Task: estimate the PET-OMAD-S (machine-learned potential) result for tetragonal Pt2AuCu (#99).
Answer: volume of the conventional unit cell (4 atoms) 58.27 Å³

Task: estimate the r²SCAN result for trigonal GdAlGeH (#156).
Answer: volume of the unit cell 66.40 Å³, number of atoms in the cell 4 and volume per atom 16.60 Å³

Q: What does r²SCAN give for triclinic Ba2As2O7 (barium pyroarsenate) (#2)?
A: The volume of the conventional unit cell (44 atoms) is 732.2 Å³.

Q: What does MACE-MPA-0 (machine-learned potential) give for orthorhombic Mn7Co (#65)?
A: The unit-cell volume (16 atoms) is 178.1 Å³ and the volume per atom is 11.13 Å³.

Task: estimate the SevenNet-0 (machine-learned potential) result for tetragonal W3Mo2 (#139).
Answer: unit cell volume 161.4 Å³, number of formula units Z 2 and volume per atom 16.14 Å³

Q: What does HSE06 give for cubic Ba3Nb4O12 (#229)?
A: The unit-cell volume is 524.4 Å³ and the number of atoms in the cell is 38.

Task: estimate the MACE-MPA-0 (machine-learned potential) result for orthorhombic Y2Ag4GaSi3 (#38).
Answer: volume of the unit cell (Z = 2) 381.2 Å³

Task: estimate the r2SCAN+rVV10 result for monoclinic Hg24Cd7CoSe32 (#8).
Answer: unit-cell volume 3660 Å³ and number of atoms in the cell 128

Task: estimate the TM result for orthorhombic Be4Te3O (#38).
Answer: cell volume 294.2 Å³ and number of atoms in the cell 16

Task: estimate the GGA-PBE result for cubic TaGe (#216).
Answer: volume of the conventional unit cell (8 atoms) 200.8 Å³

Q: What does optB86b-vdW give for trigonal CdHgZn2Se4 (#156)?
A: The cell volume (8 atoms) is 209.5 Å³ and the volume per atom is 26.19 Å³.

Task: estimate the r²SCAN result for Cu2GaAlSe4 (Fmm2).
Answer: conventional cell volume 693.8 Å³ and number of atoms in the cell 32